crystal & functional & remark & out-of-plane static permittivity of the film's bulk crystal & ion-clamped dielectric constant of the film's bulk crystal perpendicular to the film plane \\
\hline
Pnma LaYO₃(100)/Im3̄m Fe(100) interface & r²SCAN+rVV10 & this method missed its lab check & 27.6 & 4.32 \\